Calculated properties

With PBEsol+DMFT, we obtain for CV2 in P-3m1 (+2% biaxial strain in the (11-20) plane) an electronic specific heat coefficient of 3.258 mJ/(mol K²). Measurements on unstrained VC0.5 (alloy, orthorhombic, Pbcn) find a Sommerfeld coefficient of 2.27 mJ/(mol K²).

With PBEsol+DMFT, we obtain for MoWO4 in P-421m an electronic specific heat coefficient of 2.940 mJ/(mol K²).

Calculations on W2CoNi4Cu in P4/mmm with PBEsol+DMFT yield an electronic specific heat coefficient of 45.280 mJ/(mol K²).

Calculations on Sc2Mn3Fe in R-3m with PBEsol+DMFT yield an electronic specific heat coefficient of 36.822 mJ/(mol K²).

With PBEsol+DMFT, we obtain for CrCo2 in Fmmm an electronic specific heat coefficient of 14.013 mJ/(mol K²).

Calculations on Hf5TaVC3 in P3m1 (pressurized to 4.5 GPa) with PBEsol+DMFT yield an electronic specific heat coefficient of 31.96 mJ/(mol K²).

With PBEsol+DMFT, we obtain for CrMn2Ni in P4/mmm an electronic specific heat coefficient of 42.84 mJ/(mol K²).

Calculations on CuSnS3 in P21/m with PBEsol+DMFT yield an electronic specific heat coefficient of 3.590 mJ/(mol K²).

Calculations on MoAs in P-6m2 (-1% axial strain in the [0001] direction) with PBEsol+DMFT yield an electronic specific heat coefficient of 2.478 mJ/(mol K²).

With PBEsol+DMFT, we obtain for Co2Al3 in P-3m1 an electronic specific heat coefficient of 13.620 mJ/(mol K²).

With PBEsol+DMFT, we obtain for a (100) slab of CoNiCu in P4/nmm (slab thickness = 3.7 Å) an electronic specific heat coefficient of 59.46 mJ/(mol K²).

With PBEsol+DMFT, we obtain for GaFe3N4 in P-43m an electronic specific heat coefficient of 20.248 mJ/(mol K²).